Computed values

SnO [I4/m]; r²SCAN+rVV10; unit cell volume (16 atoms) 342.1 Å³; volume per atom 21.38 Å³
SrZn3O4 [Pm-3m]; rigid-ion Morse (force field); unit cell volume (Z = 1) 93.87 Å³
SbBSeS3 [P-1]; r²SCAN+rVV10; unit cell volume 280.4 Å³; number of formula units Z 2
In5PAs4 [I-4m2]; PBEsol; volume of the unit cell 552.4 Å³; number of formula units Z 2
P4O7 [P21/c]; r²SCAN+rVV10; unit cell volume 609.0 Å³; number of atoms in the cell 44; volume per atom 13.84 Å³
Cs2MgCl4 [I4/mmm]; r²SCAN; unit cell volume 441.7 Å³; number of formula units Z 2
Mn3Ni5 [Cmmm]; r²SCAN; unit-cell volume 183.8 Å³; number of formula units Z 2; volume per atom 11.49 Å³
HgTiNbAsS2 [R3m]; r²SCAN+rVV10; unit cell volume (hexagonal axes, Z = 3) 363.4 Å³
CaSn2BrCl5 [Amm2]; r²SCAN+rVV10; unit cell volume 453.8 Å³; number of formula units Z 2
zinc-blende SrO; PBEsol+D3; cell volume V 167.4 Å³; number of atoms in the cell 8; volume per atom 20.93 Å³
LaOs2B2 [Fddd]; r²SCAN+rVV10; volume of the unit cell (Z = 8) 610.8 Å³
MnFeB2 [Pmc21]; r²SCAN; unit cell volume (Z = 2) 66.48 Å³; volume per atom 8.310 Å³
trigonal BaSi2; MS0; conventional cell volume 76.93 Å³; number of atoms in the cell 3; volume per atom 25.64 Å³
BaCu2SnS4 [P3121]; r²SCANh; unit cell volume 555.6 Å³; number of atoms in the cell 24; volume per atom 23.15 Å³
TaMo2Pt [Ama2]; PBEsol; cell volume V 252.8 Å³; number of formula units Z 4
La2CCl [R-3m]; PBEsol; volume of the unit cell (hexagonal axes) 272.0 Å³; number of formula units Z 3